Computed values

CsRbCO3 [C2/c]
functional: r2SCAN
conduction-band effective mass: 0.50 m_0

ZnO [F-43m]
functional: r2SCAN
largest principal value of the r2SCAN BTE lattice thermal conductivity tensor at 300 K: 53.18 W/m-K
increase in κ_L from natural abundance to isotopically pure at 300 K in r2SCAN: 12.4 %

ScAsO3 [R3m], cell parameters taken from YAsO3
functional: LDA
lowest ω_opt(Γ) (< 0 if imaginary): 162.7 1/cm
average high-frequency dielectric constant: 3.969
direction-averaged n(0): 1.992
birefringence (n_e − n_o): -0.186

Y4CP [C2/c]
functional: r2SCAN+rVV10
volume: 25.1 A^3/atom

MnFe3 [P6_3/mmc]
functional: r2SCAN
Bader volume averaged over Mn sites: 11.5 Å3
Bader volume averaged over Fe sites: 12.3 Å3

RhGeS3 [P2_1/m]
functional: r2SCAN+rVV10
ħω_p (intraband, unscreened): 1.94 eV
minimum principal-axis bare plasma energy ħω_p,min: 1.50 eV
lowest plasmon excitation energy: 21.00 eV
onset of interband transitions: 0.54 eV
solar absorptivity of the opaque material: 57 %
daylight transmittance of a 10 nm film: 31 %

Fe4S3 [P21/m]
functional: r2SCAN+rVV10
maximum on-site magnetic moment: 2.91 μB
magnetization: 0.00 T
lowest energy among non-FM spin configurations, referenced to FM: -86 meV per magnetic atom

a-W25O75 (at.%), hydrogen substitutional on oxygen
functional: HSE06
remark: this method failed its lab check; a learned potential made the glass
standard deviation over sites of the +1/0 transition level above the valence band edge: 0.14 eV

Sr3VN3 [Cmcm], at 300 K
functional: r2SCAN
50% quantile of the κ_L-weighted phonon frequency distribution: 44 1/cm
90% quantile of the κ_L-weighted phonon frequency distribution: 165 1/cm

BaYAgSe3 [Cmcm], (001)-plane biaxial strain: -2%
functional: MACE-MPA-0 (machine-learned potential)
energy difference ΔE with respect to the unstrained lattice: 6.853 meV/atom
mean in-plane stress (negative in compression): -2.068 GPa

Np(P2S6)2 [I4_1/a]
functional: r2SCAN
valence band effective density of states N_v at 300 K: 3e+20 cm^-3
VB1–VB2 splitting in the spin channel of the VBM: 0.00 eV
energy offset to the valence-band maximum of the other spin channel: 0.07 eV

amorphous Si51B25Zr17Ca7 oxynitride with 26% N
functional: r2SCAN
remark: a learned potential made the glass
static relative permittivity ε_r: 7.384